First-principles data

Formula	Symmetry	Case	Theory	Remark	Acceptor transition level relative to the valence band maximum [eV]	Energy separation between the deepest defect level and the nearest band edge [eV]
orthorhombic ordered GeTe0.25Se0.75	Pmn2_1, orthorhombic	Si substitutional on Se	r²SCAN+rVV10, against HSE06's band edges	-	0.18	0.18
triclinic CuGe12Si16P3	P1, triclinic	interstitial N atom	a hydrogen-like model (on r²SCAN's band mass)	a hydrogen-like estimate	0.03	0.03